DFT results

Formula; Space group; Method; Average Bader charge of Sr [e]; Average Bader charge of C [e]
tetragonal SrC2; I4/mmm; r2SCAN; 1.60; -0.80